crystal & symmetry & functional & relative change in magnetic moments Δm/m at ΔV/V = +1% [%] \\
\hline
Y$_{15}$FeO$_{16}$(O$_{2}$)$_{8}$ & #8 & r2SCAN & 0.01 \\